Calculated properties

[DFT (r2SCAN)] Ag2BeGeS4 in I-4: ω_max = 542 cm-1, highest LO phonon frequency at Γ = 542 cm-1, mean phonon frequency = 232 cm-1, Debye characteristic temperature from the first moment of the phonon spectrum = 446 K, maximum phonon gap width Δω_max = 67 cm-1, zero-point energy correction = 43.2 meV per atom
[DFT (r2SCAN)] YMgScS4 in Imma: ω_max = 396 cm-1, highest LO phonon frequency at Γ = 396 cm-1, mean phonon frequency = 218 cm-1, Debye characteristic temperature from the first moment of the phonon spectrum = 419 K, maximum phonon gap width Δω_max = 0 cm-1, zero-point energy correction = 40.6 meV per atom
[DFT (r2SCAN)] NaZnAs in P4/nmm: ω_max = 241 cm-1, highest LO phonon frequency at Γ = 237 cm-1, mean phonon frequency = 140 cm-1, Debye characteristic temperature from the first moment of the phonon spectrum = 268 K, maximum phonon gap width Δω_max = 0 cm-1, zero-point energy correction = 26.0 meV per atom
[r2SCAN+U] Cs2FeO4 in Pnma: ω_max = 888 cm-1, highest LO phonon frequency at Γ = 888 cm-1, mean phonon frequency = 288 cm-1, Debye characteristic temperature from the first moment of the phonon spectrum = 552 K, maximum phonon gap width Δω_max = 478 cm-1, zero-point energy correction = 53.6 meV per atom
[r2SCAN+U] AgCrF4 in P2_1/c, no. 14: ω_max = 657 cm-1, highest LO phonon frequency at Γ = 650 cm-1, mean phonon frequency = 271 cm-1, Debye characteristic temperature from the first moment of the phonon spectrum = 521 K, maximum phonon gap width Δω_max = 0 cm-1, zero-point energy correction = 50.5 meV per atom
[r2SCAN+U] Mg31NiO32 in Pm-3m: ω_max = 700 cm-1, highest LO phonon frequency at Γ = 697 cm-1, mean phonon frequency = 400 cm-1, Debye characteristic temperature from the first moment of the phonon spectrum = 767 K, maximum phonon gap width Δω_max = 0 cm-1, zero-point energy correction = 74.3 meV per atom
[r2SCAN+U] GeVO2 in C2/m, no. 12 (remark: has imaginary modes; may be too low, without LO-TO splitting): ω_max = 577 cm-1
[r2SCAN+rVV10] WMoS4 in P-3m1, no. 164: ω_max = 473 cm-1, mean phonon frequency = 291 cm-1, Debye characteristic temperature from the first moment of the phonon spectrum = 557 K, maximum phonon gap width Δω_max = 43 cm-1, zero-point energy correction = 54.0 meV per atom, cV(298 K) = 0.307 J/(g K)